Calculated properties

When In₂Mg₆Ca (space group P4/mmm) is calculated with r2SCAN, the 11 component of the elastic stiffness tensor in Voigt notation is 43.4 GPa, the 12 component of the elastic stiffness tensor in Voigt notation is 40.1 GPa, the 13 component of the elastic stiffness tensor in Voigt notation is 31.5 GPa, the 33 component of the elastic stiffness tensor in Voigt notation is 65.9 GPa, the 44 component of the elastic stiffness tensor in Voigt notation is 27.7 GPa and the 66 component of the elastic stiffness tensor in Voigt notation is 27.9 GPa.

When Rh₃TiLa₂P₄ (space group P4̄m2) is calculated with r2SCAN, the 11 component of the elastic stiffness tensor in Voigt notation is 245 GPa, the 12 component of the elastic stiffness tensor in Voigt notation is 95.2 GPa, the 13 component of the elastic stiffness tensor in Voigt notation is 94.7 GPa, the 33 component of the elastic stiffness tensor in Voigt notation is 215 GPa, the 44 component of the elastic stiffness tensor in Voigt notation is 69.1 GPa and the 66 component of the elastic stiffness tensor in Voigt notation is 47.0 GPa.

When Cu4In (space group I4/m) is calculated with r2SCAN, the 11 component of the elastic stiffness tensor in Voigt notation is 164 GPa, the 12 component of the elastic stiffness tensor in Voigt notation is 100 GPa, the 13 component of the elastic stiffness tensor in Voigt notation is 132 GPa, the 33 component of the elastic stiffness tensor in Voigt notation is 137 GPa, the 44 component of the elastic stiffness tensor in Voigt notation is 70.4 GPa and the 66 component of the elastic stiffness tensor in Voigt notation is 32.3 GPa.

When Na₂TeBr₆ (space group R3̄) is calculated with r2SCAN+rVV10, the 15 component of the elastic stiffness tensor in Voigt notation is 2.5 GPa.

We ran r2SCAN on Ga(IO₃)₃ (gallium iodate) (space group P6₃) and found that its 11 component of the elastic stiffness tensor in Voigt notation is 80.1 GPa, its 12 component of the elastic stiffness tensor in Voigt notation is 23.5 GPa, its 13 component of the elastic stiffness tensor in Voigt notation is 29.4 GPa, its 33 component of the elastic stiffness tensor in Voigt notation is 36.2 GPa and its 44 component of the elastic stiffness tensor in Voigt notation is 23.2 GPa.

We ran r2SCAN on rhombohedral barium titanate and found that its 11 component of the elastic stiffness tensor in Voigt notation is 260 GPa, its 12 component of the elastic stiffness tensor in Voigt notation is 72.5 GPa, its 13 component of the elastic stiffness tensor in Voigt notation is 33.1 GPa, its 33 component of the elastic stiffness tensor in Voigt notation is 239 GPa, its 44 component of the elastic stiffness tensor in Voigt notation is 38.8 GPa and its 14 component of the elastic stiffness tensor in Voigt notation is -45.9 GPa.

When VZrSr₂O₆ (space group P2₁/c) is calculated with r2SCAN+U, the 44 component of the elastic stiffness tensor in Voigt notation is 82.5 GPa, the 55 component of the elastic stiffness tensor in Voigt notation is 84.7 GPa, the 66 component of the elastic stiffness tensor in Voigt notation is 69.4 GPa, the 15 component of the elastic stiffness tensor in Voigt notation is 8.7 GPa, the 25 component of the elastic stiffness tensor in Voigt notation is -2.7 GPa and the 35 component of the elastic stiffness tensor in Voigt notation is 2.4 GPa.

When YCoSn3 (space group I4mm) is calculated with r2SCAN, the 11 component of the elastic stiffness tensor in Voigt notation is 130 GPa, the 12 component of the elastic stiffness tensor in Voigt notation is 49.9 GPa, the 13 component of the elastic stiffness tensor in Voigt notation is 52.3 GPa, the 33 component of the elastic stiffness tensor in Voigt notation is 120 GPa, the 44 component of the elastic stiffness tensor in Voigt notation is 4.8 GPa and the 66 component of the elastic stiffness tensor in Voigt notation is 33.3 GPa.

When Co2Ni9Pd (space group P4/mmm) is calculated with r2SCAN, the 11 component of the elastic stiffness tensor in Voigt notation is 289 GPa, the 12 component of the elastic stiffness tensor in Voigt notation is 159 GPa, the 13 component of the elastic stiffness tensor in Voigt notation is 178 GPa, the 33 component of the elastic stiffness tensor in Voigt notation is 292 GPa, the 44 component of the elastic stiffness tensor in Voigt notation is 139 GPa and the 66 component of the elastic stiffness tensor in Voigt notation is 116 GPa.

We ran r2SCAN on InPtY (space group P6̄2m) and found that its 11 component of the elastic stiffness tensor in Voigt notation is 157 GPa, its 12 component of the elastic stiffness tensor in Voigt notation is 89.8 GPa, its 13 component of the elastic stiffness tensor in Voigt notation is 97.4 GPa, its 33 component of the elastic stiffness tensor in Voigt notation is 117 GPa and its 44 component of the elastic stiffness tensor in Voigt notation is 50.1 GPa.

We ran r2SCAN+rVV10 on AgBiSe2 (space group Fdd2) and found that its 11 component of the elastic stiffness tensor in Voigt notation is 74.6 GPa, its 12 component of the elastic stiffness tensor in Voigt notation is 33.5 GPa, its 13 component of the elastic stiffness tensor in Voigt notation is 33.6 GPa, its 22 component of the elastic stiffness tensor in Voigt notation is 101 GPa, its 23 component of the elastic stiffness tensor in Voigt notation is 31.9 GPa and its 33 component of the elastic stiffness tensor in Voigt notation is 57.4 GPa.

When Ga₂MgF₆ (space group C2/c) is calculated with r2SCAN, the 44 component of the elastic stiffness tensor in Voigt notation is 21.5 GPa, the 55 component of the elastic stiffness tensor in Voigt notation is 29.8 GPa, the 66 component of the elastic stiffness tensor in Voigt notation is 21.9 GPa, the 15 component of the elastic stiffness tensor in Voigt notation is 11.5 GPa, the 25 component of the elastic stiffness tensor in Voigt notation is 8.6 GPa and the 35 component of the elastic stiffness tensor in Voigt notation is 11.8 GPa.

We ran r2SCAN on Nb6RhGa (space group Pm-3) and found that its 11 component of the elastic stiffness tensor in Voigt notation is 340 GPa, its 12 component of the elastic stiffness tensor in Voigt notation is 118 GPa and its 44 component of the elastic stiffness tensor in Voigt notation is 68.6 GPa.

When LaNi3CuAl (space group P2/m) is calculated with r2SCAN, the 44 component of the elastic stiffness tensor in Voigt notation is 56.6 GPa, the 55 component of the elastic stiffness tensor in Voigt notation is 46.5 GPa, the 66 component of the elastic stiffness tensor in Voigt notation is 53.1 GPa, the 15 component of the elastic stiffness tensor in Voigt notation is -10.0 GPa, the 25 component of the elastic stiffness tensor in Voigt notation is 7.0 GPa and the 35 component of the elastic stiffness tensor in Voigt notation is 5.5 GPa.

We ran r2SCAN on Y4AlSi4 (space group C2/m) and found that its 46 component of the elastic stiffness tensor in Voigt notation is 6.9 GPa.

We ran r2SCAN on NiTmB₄ (space group Pbam) and found that its 11 component of the elastic stiffness tensor in Voigt notation is 494 GPa, its 12 component of the elastic stiffness tensor in Voigt notation is 117 GPa, its 13 component of the elastic stiffness tensor in Voigt notation is 80.5 GPa, its 22 component of the elastic stiffness tensor in Voigt notation is 502 GPa, its 23 component of the elastic stiffness tensor in Voigt notation is 84.9 GPa and its 33 component of the elastic stiffness tensor in Voigt notation is 370 GPa.